First-principles data

Calculations on tetragonal Au2 La1 Li2 [I4/mmm, tetragonal] with r²SCAN yield a cell volume per atom of 21.2 A^3/atom. As measured, Ga1 Li1 O2 (Pna21) has a band gap of 5.2 eV. Calculations on tetragonal Ga1 Li1 O2 [P4_12_12, tetragonal] with HSE06 yield a computed band gap of 5.12 eV. With r²SCAN, we obtain for cubic Fe4 Re1 V1 [F-43m, cubic] an electronic DOS in a window of about ±0.2 eV centered on the Fermi energy of 0.944 states/eV per atom, a DOS spin polarization near E_F of -1.11 %, a G_H of 103.6 GPa, a VRH Young's modulus of 260.4 GPa, a single-crystal elastic constant C11 of 307.7 GPa and a single-crystal elastic constant C12 of 114.1 GPa. With r²SCAN, we obtain for Ba4AuZn3 [Pmm2] a hyperbolic bandwidth of 0.00 eV and a mean imaginary dielectric constant ε₂ due to interband transitions at wavelengths of 800 to 2500 nm of 30. With r²SCAN, we obtain for rhombohedral Au1 Ga2 In1 [R3m, rhombohedral] an EFG V_zz (In) of -2.49 ×10²¹ V/m², an EFG asymmetry parameter η at the In site of 0.00, a magnitude of the In quadrupole coupling constant of 46.4 MHz and a highest ν_NQR(In) of 7.74 MHz. With r2SCAN+D3(BJ), we obtain for V substituting for Sn in HfSnSe4 [P-3m1] (1 in 6) (remark: doubtful) a net spin magnetic moment per cell of 1 μ_B. With r2SCAN+rVV10, we obtain for rhombohedral Al1 Ge8 Sb1 [R3m, rhombohedral] a total magnetic moment per atom of 0.00 μB per atom. Calculations on tetragonal La2 Mn1 Ra1 S5 [I4/mcm, tetragonal] with r²SCAN yield a Neel temperature of 65 K, a T_MFA of 90 K, a Θ_CW of -88 K, a magnon energy bandwidth of 9.5 meV, a maximum magnon velocity of 7.1 km s⁻¹ and a slowest magnon speed of 4.2 km s⁻¹.